Simulation summary

amorphous tin-germanium-tellurium-selenium (13 at.% Sn, 37 at.% Ge, 29 at.% Te and 21 at.% Se) was studied in r²SCAN+rVV10 (remark: a learned potential made the glass), where its vibrational entropy at 300 K equals 5.38 k_B per atom and its zero-point vibrational energy equals 21.9 meV atom⁻¹.
Within r²SCAN+rVV10, rhombohedral PtP2S6 [R3] is found to have a phonon entropy at 50 K of 18.9 J/(mol K), a phonon entropy at 100 K of 63.9 J/(mol K), a phonon entropy at 200 K of 152.1 J/(mol K), a phonon entropy at 298 K of 221.4 J/(mol K), a phonon entropy at 600 K of 363.6 J/(mol K) and a phonon entropy at 1000 K of 474.3 J/(mol K).
hexagonal Ti3Ir2NiAl3 [P-62m] (under biaxial strain of +1.5% in the (0001) plane) was studied in PBEsol+DMFT, where its linear specific heat coefficient γ equals 6.201 mJ/(mol K²).
Ti5CrIr4 [P4/mmm] was studied in r2SCAN, where its distance to the convex hull equals 84 meV atom⁻¹, its atomization energy per atom equals 6.28 eV/atom, its density of states at the Fermi level equals 0.87 per eV per atom, its bare linear specific-heat coefficient γ_b equals 20.4 mJ/(mol K²), its theoretical density equals 11.99 g cm⁻³ and its E_form (SOC) equals -0.733 eV/atom.